Computed values

Calculations on AlSnSbO6 (space group No. 163) with DFT-r2SCAN yield a zz component of the Al electric-field-gradient tensor in its principal axis system of 0.38 ×10²¹ V/m², an asymmetry parameter of the electric field gradient at Al of 0.00, an absolute value of the nuclear quadrupole coupling constant of aluminum of 1.34 MHz, a highest zero-field quadrupole resonance frequency of the Al nuclei of 0.402 MHz, a zz component of the Sn electric-field-gradient tensor in its principal axis system of -1.01 ×10²¹ V/m² and an asymmetry parameter of the electric field gradient at Sn of 0.00.